Calculated properties

FeNiBe3 (Cmcm)
functional: r²SCAN
density: 5.36 g/cc
E<sub>hull</sub> (compound itself excluded from the hull): 147 meV per atom
E<sub>coh</sub>: 4.32 eV per atom
D(E<sub>F</sub>): 0.33 per eV per atom

CaSiN (P4/nmm)
functional: r²SCAN
density: 3.07 g/cc
E<sub>hull</sub> (compound itself excluded from the hull): 224 meV per atom
E<sub>coh</sub>: 4.78 eV per atom
D(E<sub>F</sub>): 0.18 per eV per atom

Ni<sub>3</sub>CoCa<sub>2</sub> (R-3m)
functional: GGA-PBE
density: 5.58 g/cc
E<sub>hull</sub> (compound itself excluded from the hull): 47 meV per atom
E<sub>coh</sub>: 3.95 eV per atom
D(E<sub>F</sub>): 0.85 per eV per atom

Ba3SrS4 (Pm-3m)
functional: GGA-PBEsol
density: 4.241 g/cc
average distance from each atom to its closest neighbor: 3.132 Å
lattice parameter along the a axis: 6.264 Å
Ba–neighbour distance averaged over the 6 closest atoms: 3.132 Å
Sr–neighbour distance averaged over the 6 closest atoms: 3.132 Å

BaTaF7 (R3)
functional: GGA-PBE
density: 5.54 g/cc
E<sub>hull</sub> (compound itself excluded from the hull): 21 meV per atom
E<sub>coh</sub>: 5.54 eV per atom

CrK<sub>2</sub>Se<sub>2</sub> (Ibam)
functional: r2SCAN+rVV10
density: 3.24 g/cc
E<sub>hull</sub> (compound itself excluded from the hull): 58 meV per atom
E<sub>coh</sub>: 3.26 eV per atom

CaPd2Si2 (I4/mmm)
functional: r²SCAN
density: 5.91 g/cc
E<sub>coh</sub>: 4.74 eV per atom
D(E<sub>F</sub>): 0.51 per eV per atom

IrOs<sub>3</sub>Zr<sub>2</sub> (P6<sub>3</sub>/mmc)
functional: GGA-PBE
density: 15.42 g/cc
E<sub>coh</sub>: 7.98 eV per atom
D(E<sub>F</sub>): 0.60 per eV per atom